First-principles data

## triclinic S1 Se1 Te2 W2 (space group P1, triclinic)
r2SCAN+D3(BJ) results
unit cell volume (12 atoms): 275.9 Å³
volume per atom: 22.99 Å³